Simulation summary

Ta3Mo2Ir (P4/mmm) by DFT-r2SCAN -> density of states at the Fermi level 0.67 per eV per atom
CaYAg6 (C2/m) by DFT-r2SCAN -> density of states at the Fermi level 0.44 per eV per atom
Sr2CaPdPt8 (R-3m) by DFT-r2SCAN -> density of states at the Fermi level 0.64 per eV per atom
LaNiPdGa (P-3m1) by DFT-r2SCAN -> density of states at the Fermi level 0.56 per eV per atom